DFT results

PBEsol run on tetragonal copper(II) sulfate [I4̄, No. 82] (remark: another spin order may be lower) finished: net moment = 1.00 μB per formula unit
r²SCAN+U run on Li2FeO3 [R3] finished: net moment per formula unit = 0.00 μB
r²SCAN run on rhombohedral Na₂O₄ScTm [R3̄m, No. 166] (remark: 4f moments left out) finished: total magnetic moment per formula unit = 0.00 μB
PW91 run on cubic CoPt [Pm3̄m, No. 221] (remark: another spin order may be lower) finished: net magnetic moment = 2.33 μB per formula unit